Task: estimate the r2SCAN+rVV10 result for orthorhombic Ag3S2Se2V [Cmm2].
Answer: field gradient Vzz (V) 0.87 ×10²¹ V/m², field gradient's asymmetry (V) 0.84, quadrupole coupling size (V) 1.09 MHz, highest NQR line (V) 0.216 MHz, field gradient Vzz (Se) 2.59 ×10²¹ V/m² and field gradient's asymmetry (Se) 0.13

Q: What does r2SCAN+rVV10 give for NaTlGaBr3 [P21/m]?
A: The field gradient Vzz (Na) is -0.195 ×10²¹ V/m², the field gradient's asymmetry (Na) is 0.05, the quadrupole coupling size (Na) is 0.490 MHz, the highest NQR line (Na) is 0.245 MHz, the field gradient Vzz (Tl) is -10.9 ×10²¹ V/m² and the field gradient's asymmetry (Tl) is 0.46.

Q: What does DFT-r2SCAN give for tetragonal Al4Sc5Zn [P4/mmm]?
A: The field gradient Vzz (Zn) is 1.23 ×10²¹ V/m², the field gradient's asymmetry (Zn) is 0.00, the quadrupole coupling size (Zn) is 3.63 MHz and the highest NQR line (Zn) is 1.09 MHz.

Task: estimate the DFT-r2SCAN result for CaIrZnGa [Amm2].
Answer: field gradient Vzz (Zn) 4.46 ×10²¹ V/m², field gradient's asymmetry (Zn) 0.27, quadrupole coupling size (Zn) 13.1 MHz, highest NQR line (Zn) 3.89 MHz, field gradient Vzz (Ga) 6.77 ×10²¹ V/m² and field gradient's asymmetry (Ga) 0.57

Q: What does r2SCAN+rVV10 give for tetragonal C24H20O4PRe [I-4]?
A: The field gradient Vzz (Re) is -1.29 ×10²¹ V/m², the field gradient's asymmetry (Re) is 0.00, the quadrupole coupling size (Re) is 60.5 MHz, the highest NQR line (Re) is 18.1 MHz, the field gradient Vzz (P) is 0.059 ×10²¹ V/m² and the field gradient's asymmetry (P) is 0.00.

Task: estimate the DFT-r2SCAN result for CsZnP3O9 [R3].
Answer: field gradient Vzz (Cs) -16.2 ×10²¹ V/m², field gradient's asymmetry (Cs) 0.00, quadrupole coupling size (Cs) 1.34 MHz, highest NQR line (Cs) 0.287 MHz, field gradient Vzz (Zn) 1.25 ×10²¹ V/m² and field gradient's asymmetry (Zn) 0.00

Task: estimate the DFT-r2SCAN result for tetragonal AsIn2Pt8 [P4/mmm].
Answer: field gradient Vzz (In) -0.05 ×10²¹ V/m², field gradient's asymmetry (In) 0.00, quadrupole coupling size (In) 0.958 MHz, highest NQR line (In) 0.160 MHz, field gradient Vzz (As) 2.38 ×10²¹ V/m² and field gradient's asymmetry (As) 0.00

Task: estimate the DFT-r2SCAN result for tetragonal B2CPrRh2 [I4/mmm].
Answer: field gradient Vzz (C) -2.76 ×10²¹ V/m² and field gradient's asymmetry (C) 0.00

Task: estimate the r2SCAN+rVV10 result for plumboselite (Pb3O2(SeO3)) [Cmc21].
Answer: field gradient Vzz (Se) -33.9 ×10²¹ V/m² and field gradient's asymmetry (Se) 0.09

Task: estimate the DFT-r2SCAN result for tetragonal Pd6ScTa [P4/mmm].
Answer: field gradient Vzz (Sc) 0.35 ×10²¹ V/m², field gradient's asymmetry (Sc) 0.00, quadrupole coupling size (Sc) 1.86 MHz and highest NQR line (Sc) 0.398 MHz

Task: estimate the r2SCAN+U result for cubic MgO6PuRa2 [Fm-3m].
Answer: field gradient Vzz (Ra) 2.09 ×10²¹ V/m², field gradient's asymmetry (Ra) 0.01, field gradient Vzz (Mg) 0.011 ×10²¹ V/m², field gradient's asymmetry (Mg) 0.27, quadrupole coupling size (Mg) 0.054 MHz and highest NQR line (Mg) 0.016 MHz

Q: What does DFT-r2SCAN give for rhombohedral BiCZr2 [R-3m]?
A: The field gradient Vzz (Bi) is -56.5 ×10²¹ V/m², the field gradient's asymmetry (Bi) is 0.00, the quadrupole coupling size (Bi) is 576 MHz and the highest NQR line (Bi) is 96.0 MHz.

Q: What does DFT-r2SCAN give for hexagonal O2Sc2Se [P63/mmc]?
A: The field gradient Vzz (Sc) is -0.096 ×10²¹ V/m², the field gradient's asymmetry (Sc) is 0.00, the quadrupole coupling size (Sc) is 0.510 MHz, the highest NQR line (Sc) is 0.109 MHz, the field gradient Vzz (O) is -2.05 ×10²¹ V/m² and the field gradient's asymmetry (O) is 0.00.

Q: What does r2SCAN+rVV10 give for tetragonal BeSiTe4Tl2 [I-42m]?
A: The field gradient Vzz (Tl) is 1.24 ×10²¹ V/m², the field gradient's asymmetry (Tl) is 0.96, the field gradient Vzz (Be) is -0.006 ×10²¹ V/m², the field gradient's asymmetry (Be) is 0.00, the quadrupole coupling size (Be) is 0.0076 MHz and the highest NQR line (Be) is 0.0038 MHz.

Q: What does r2SCAN+rVV10 give for orthorhombic CsEuHgTe3 [Cmcm]?
A: The field gradient Vzz (Cs) is 2.80 ×10²¹ V/m², the field gradient's asymmetry (Cs) is 0.13, the quadrupole coupling size (Cs) is 0.232 MHz, the highest NQR line (Cs) is 0.050 MHz and the field gradient's asymmetry (Eu) is 0.91.

Task: estimate the DFT-r2SCAN result for orthorhombic S4Sc3Y [Cmmm].
Answer: field gradient Vzz (Y) 0.24 ×10²¹ V/m² and field gradient's asymmetry (Y) 0.71

Q: What does r2SCAN+rVV10 give for hexagonal BaBiPd [P-6m2]?
A: The field gradient Vzz (Ba) is -4.75 ×10²¹ V/m², the field gradient's asymmetry (Ba) is 0.00, the quadrupole coupling size (Ba) is 27.1 MHz, the highest NQR line (Ba) is 13.5 MHz, the field gradient Vzz (Pd) is 5.96 ×10²¹ V/m² and the field gradient's asymmetry (Pd) is 0.00.

Q: What does DFT-r2SCAN give for cubic Hf3PTe3 [I4132]?
A: The field gradient Vzz (Hf) is 6.92 ×10²¹ V/m², the field gradient's asymmetry (Hf) is 0.88, the quadrupole coupling size (Hf) is 564 MHz, the highest NQR line (Hf) is 111 MHz, the field gradient Vzz (P) is -0.41 ×10²¹ V/m² and the field gradient's asymmetry (P) is 0.00.

Q: What does DFT-r2SCAN give for hexagonal AuBaZn [P-6m2]?
A: The field gradient Vzz (Ba) is -6.41 ×10²¹ V/m², the field gradient's asymmetry (Ba) is 0.00, the quadrupole coupling size (Ba) is 36.6 MHz, the highest NQR line (Ba) is 18.3 MHz, the field gradient Vzz (Zn) is 7.52 ×10²¹ V/m² and the field gradient's asymmetry (Zn) is 0.00.

Task: estimate the DFT-r2SCAN result for hexagonal Rh3Zn2Zr3 [P63/mcm].
Answer: field gradient Vzz (Zr) 5.01 ×10²¹ V/m², field gradient's asymmetry (Zr) 0.26, quadrupole coupling size (Zr) 21.3 MHz, highest NQR line (Zr) 6.31 MHz, field gradient Vzz (Rh) 4.22 ×10²¹ V/m² and field gradient's asymmetry (Rh) 0.31

Q: What does r2SCAN+rVV10 give for Mn2PdTe4 [Fd-3m]?
A: The field gradient Vzz (Mn) is -0.44 ×10²¹ V/m², the field gradient's asymmetry (Mn) is 0.00, the quadrupole coupling size (Mn) is 3.53 MHz, the highest NQR line (Mn) is 1.06 MHz, the field gradient Vzz (Pd) is 0.00 ×10²¹ V/m² and the field gradient Vzz (Te) is 3.60 ×10²¹ V/m².

Task: estimate the DFT-r2SCAN result for monoclinic As2Nb2V3 [C2/m].
Answer: field gradient Vzz (Nb) 7.17 ×10²¹ V/m², field gradient's asymmetry (Nb) 0.76, quadrupole coupling size (Nb) 55.4 MHz, highest NQR line (Nb) 8.80 MHz, field gradient Vzz (As) 4.92 ×10²¹ V/m² and field gradient's asymmetry (As) 0.25

Task: estimate the DFT-r2SCAN result for monoclinic H8O8SnSr2 [P21/c].
Answer: field gradient Vzz (Sr) -5.89 ×10²¹ V/m², field gradient's asymmetry (Sr) 0.40, quadrupole coupling size (Sr) 43.5 MHz, highest NQR line (Sr) 7.15 MHz, field gradient Vzz (Sn) -4.02 ×10²¹ V/m² and field gradient's asymmetry (Sn) 0.94

Task: estimate the DFT-r2SCAN result for triclinic Ga2Mg5Rh4 [P-1].
Answer: field gradient Vzz (Ga) -4.60 ×10²¹ V/m², field gradient's asymmetry (Ga) 0.40, quadrupole coupling size (Ga) 19.0 MHz and highest NQR line (Ga) 9.76 MHz

Q: What does r2SCAN+rVV10 give for RbKCd2Cl6 [Cmcm]?
A: The field gradient Vzz (Rb) is 2.25 ×10²¹ V/m², the field gradient's asymmetry (Rb) is 0.11, the quadrupole coupling size (Rb) is 7.28 MHz, the highest NQR line (Rb) is 3.65 MHz, the field gradient Vzz (K) is 1.38 ×10²¹ V/m² and the field gradient's asymmetry (K) is 0.24.

Q: What does r2SCAN+U give for LiCe2TiO6 [P21/c]?
A: The field gradient Vzz (Li) is -0.061 ×10²¹ V/m², the field gradient's asymmetry (Li) is 0.24, the quadrupole coupling size (Li) is 0.059 MHz, the highest NQR line (Li) is 0.030 MHz, the field gradient Vzz (Ti) is 1.58 ×10²¹ V/m² and the field gradient's asymmetry (Ti) is 0.96.

Task: estimate the r2SCAN+rVV10 result for monoclinic Cl13PRe2 [P21/m].
Answer: field gradient Vzz (P) 0.68 ×10²¹ V/m² and field gradient's asymmetry (P) 0.86

Task: estimate the r2SCAN+U result for farringtonite-type Co2MgO8P2.
Answer: field gradient Vzz (Mg) -1.38 ×10²¹ V/m², field gradient's asymmetry (Mg) 0.19, quadrupole coupling size (Mg) 6.65 MHz, highest NQR line (Mg) 1.98 MHz, field gradient Vzz (Co) -6.71 ×10²¹ V/m² and field gradient's asymmetry (Co) 0.32

Task: estimate the r2SCAN+rVV10 result for RaCaAs2 [P-6m2].
Answer: field gradient Vzz (As) 31.1 ×10²¹ V/m², field gradient's asymmetry (As) 0.00, quadrupole coupling size (As) 234 MHz and highest NQR line (As) 117 MHz

Task: estimate the r2SCAN+rVV10 result for orthorhombic CuLaRaS3 [Cmcm].
Answer: field gradient Vzz (Cu) -2.11 ×10²¹ V/m², field gradient's asymmetry (Cu) 0.11, quadrupole coupling size (Cu) 11.2 MHz and highest NQR line (Cu) 5.61 MHz

Task: estimate the r2SCAN+rVV10 result for Ag4SiTe5 [I4].
Answer: field gradient Vzz (Ag) 3.72 ×10²¹ V/m², field gradient's asymmetry (Ag) 0.22, field gradient Vzz (Si) 0.80 ×10²¹ V/m² and field gradient's asymmetry (Si) 0.00

Task: estimate the r2SCAN+U result for Np(BF4)3 [P63/m].
Answer: field gradient Vzz (B) -0.99 ×10²¹ V/m², field gradient's asymmetry (B) 0.06, quadrupole coupling size (B) 0.969 MHz and highest NQR line (B) 0.485 MHz